Calculated properties

GGA-PBEsol predicts that NaPd3P6 (C2/c) has a cell volume (80 atoms) of 1336 Å³.
LDA predicts that trigonal Sb4NI (P3m1) has a cell volume of 304.4 Å³ and a number of atoms in the cell of 12.
rSCAN gives cubic Fe3CoN4 (P-43m) a cell volume of 74.37 Å³ and a number of formula units Z of 1.
HSE gives orthorhombic ScAlTa2O8 (Imm2) a cell volume of 265.2 Å³ and a number of formula units Z of 2.
GGA-PBEsol gives rhombohedral Al4BN4As (R3m) a cell volume (hexagonal axes, Z = 3) of 342.7 Å³ and a volume per atom of 11.42 Å³.
rev-vdW-DF2 predicts that rhombohedral zinc aluminum selenide (R-3m) has a cell volume (hexagonal axes, Z = 3) of 497.9 Å³.
PET-MAD-S 1.6 (machine-learned potential) gives tetragonal TiSi4C5 (I-4) a cell volume (20 atoms) of 216.8 Å³ and a volume per atom of 10.84 Å³.
MACE-MPA-0 (machine-learned potential) gives monoclinic Li4Cd2SnGeS8 (Pm) a cell volume of 363.0 Å³ and a number of formula units Z of 1.
SOGGA gives trigonal HfNbCGe (P-3m1) a cell volume (Z = 2) of 117.2 Å³.
r²SCAN gives monoclinic Pd5Pb (C2/m) a cell volume of 193.6 Å³, a number of atoms in the cell of 12 and a volume per atom of 16.13 Å³.
LDA gives B2 ruthenium monoaluminide (Pm-3m) a cell volume (Z = 1) of 25.89 Å³ and a volume per atom of 12.94 Å³.
r²SCAN gives tetragonal pentamolybdenum trisilicide a cell volume (Z = 4) of 455.0 Å³.
vdW-DF3-opt2 predicts that In4Al2N5As (P3m1) has a cell volume (Z = 1) of 188.3 Å³ and a volume per atom of 15.70 Å³.
r²SCAN gives orthorhombic Fe2Co3Ni3 (Fmmm) a cell volume (Z = 4) of 349.5 Å³.
r²SCAN predicts that tetragonal Mg2ZrCr (P4/nmm) has a cell volume of 971.0 Å³, a number of atoms in the cell of 48 and a volume per atom of 20.23 Å³.
PET-MAD-S 1.6+D3(BJ) (machine-learned potential) predicts that cubic Ba6HfO8 (Fm-3m) has a cell volume (60 atoms) of 1229 Å³.
r²SCAN predicts that MnIrCuGa (F-43m) has a cell volume (Z = 4) of 216.6 Å³.
GGA-PBEsol gives tetragonal CsFe2SiAs (I4mm) a cell volume (Z = 2) of 207.9 Å³.
r²SCAN gives triclinic Fe8BeB15 (P1) a cell volume of 171.8 Å³ and a number of atoms in the cell of 24.
GGA-PBEsol predicts that GeZrO4 (Cmmm) has a cell volume of 135.5 Å³ and a number of atoms in the cell of 12.
PET-MAD-S 1.6+D3(BJ) (machine-learned potential) gives rhombohedral MgCd6Te7 (R3m) a cell volume (hexagonal axes) of 1440 Å³ and a number of formula units Z of 3.
OFR2 predicts that rhombohedral Sc3C2 (R-3c) has a cell volume (hexagonal axes, Z = 6) of 452.7 Å³.
r²SCAN gives AcGaO3 (R-3c) a cell volume (hexagonal axes) of 369.3 Å³ and a number of formula units Z of 6.
r²SCAN predicts that monoclinic GeIrO3 (Pm) has a cell volume (Z = 14) of 723.1 Å³.
r²SCAN predicts that perovskite cupric selenite (Pnma) has a cell volume (Z = 4) of 235.4 Å³ and a volume per atom of 11.77 Å³.
r2SCAN+rVV10 gives triclinic C9H14N3O10S3Tb (P-1) a cell volume of 808.0 Å³ and a number of atoms in the cell of 80.
GGA-PBEsol predicts that cubic MgCuSn (F-43m) has a cell volume (Z = 4) of 233.0 Å³.
GGA-PBEsol gives hexagonal Ti6AgSn (P-6m2) a cell volume (Z = 1) of 135.6 Å³.
r²SCAN gives orthorhombic CoPtNiSi3 (Pmm2) a cell volume (6 atoms) of 80.99 Å³.
r2SCAN+U predicts that monoclinic NaSmCoWO6 (P21) has a cell volume of 235.0 Å³ and a number of formula units Z of 2.
r²SCAN gives tetragonal Ba2Ag3Se2P2 (I4/mmm) a cell volume of 464.2 Å³ and a number of formula units Z of 2.
rev-vdW-DF2 gives tetragonal MgIn8 (I4/mmm) a cell volume of 468.0 Å³ and a number of atoms in the cell of 18.